DFT (r2SCAN) run on Chevrel-phase DyMo6S8 finished: cell volume V (hexagonal axes) = 817.7 Å³, number of atoms in the cell = 45
HSEsol run on PbBr2 (No. 11) finished: unit cell volume (6 atoms) = 197.0 Å³
PET-MAD-S 1.6 (machine-learned potential) run on Pd2Bi (No. 36) finished: unit cell volume = 460.7 Å³, number of atoms in the cell = 24
DFT (PBEsol) run on Ba2PdCu (R3m) finished: volume of the conventional unit cell (hexagonal axes, Z = 3) = 418.5 Å³
DFT-LDA run on TlSiS3 (No. 162) finished: volume of the unit cell (10 atoms) = 213.0 Å³
r2SCAN+D3(BJ)-ATM run on tetradymite-type Hf2PTe2 finished: volume of the unit cell (hexagonal axes) = 373.6 Å³, number of atoms in the cell = 15
DFT (PBEsol) run on Mg4SSe3 (No. 25) finished: volume of the unit cell = 201.6 Å³, number of formula units Z = 1, volume per atom = 25.21 Å³
DFT (r2SCAN) run on wolframite-type ScTaO4 finished: conventional cell volume = 140.7 Å³, number of formula units Z = 2, volume per atom = 11.73 Å³
DFT (PBEsol) run on Ca2SrWO6 (C2/m) finished: conventional cell volume (20 atoms) = 276.8 Å³, volume per atom = 13.84 Å³
DFT-LDA run on rock-salt NiO (remark: not the ground state; doubtful) finished: volume of the conventional unit cell (Z = 4) = 66.37 Å³
rigid-ion Morse (force field) run on ilmenite-type MgGeO3 (R-3) finished: unit-cell volume (hexagonal axes, 30 atoms) = 297.8 Å³, volume per atom = 9.925 Å³
DFT (r2SCAN) run on Na2ZnB6 (No. 123) finished: cell volume V (Z = 1) = 116.5 Å³
DFT (r2SCAN) run on Hg3MnSe4 (Pmn21) finished: conventional cell volume (16 atoms) = 454.1 Å³
SevenNet-0 (machine-learned potential) run on Ga6PAs5 (No. 5) finished: volume of the conventional unit cell = 557.1 Å³, number of formula units Z = 2, volume per atom = 23.21 Å³
DFT (PBE) run on BePdF6 (No. 148) finished: unit cell volume (hexagonal axes) = 257.8 Å³, number of atoms in the cell = 24
DFT (r2SCAN) run on Sc3NiRh2Sn3 (No. 189) finished: conventional cell volume = 163.3 Å³, number of atoms in the cell = 9, volume per atom = 18.14 Å³
r2SCAN+rVV10 run on ThOsBe (P4/nmm) finished: unit cell volume (Z = 2) = 109.6 Å³
DFT (PBEsol) run on Mg2Sb (No. 225) finished: unit cell volume (12 atoms) = 321.8 Å³
DFT (PBEsol) run on K4InBr2Cl3 (No. 12) finished: conventional cell volume (20 atoms) = 647.9 Å³
DFT (PBE) run on TbCu4Au (F-43m) finished: conventional cell volume = 365.5 Å³, number of atoms in the cell = 24
DFT (PBEsol) run on Y4C2SSe (No. 187) finished: unit cell volume = 153.0 Å³, number of atoms in the cell = 8
PET-MAD-S 1.6 (machine-learned potential) run on InGaAsSb (No. 25) finished: volume of the unit cell = 114.4 Å³, number of atoms in the cell = 4, volume per atom = 28.61 Å³
DFT (PBEsol) run on Nb2PtNi (No. 65) finished: cell volume = 119.0 Å³, number of atoms in the cell = 8
rev-vdW-DF2 run on Nb2Se (No. 129) finished: cell volume V (Z = 2) = 114.8 Å³